DFT results

Within PET-MAD-S 1.6 (machine-learned potential), In₂Al₃BN₆ [Cm] is found to have a conventional cell volume of 267.8 Å³ and a number of atoms in the cell of 24. Within PBE+D3(BJ), InGa₃SeS₃ [P3m1] is found to have a conventional cell volume (8 atoms) of 189.1 Å³. AgSi₂ [I4/mcm] was studied in PET-OMat-S (machine-learned potential), where its conventional cell volume (Z = 4) equals 209.6 Å³ and its volume per atom equals 17.47 Å³. La₄Pd₁₂In [Im3̄m] was studied in DFT-r2SCAN, where its conventional cell volume (Z = 2) equals 657.2 Å³.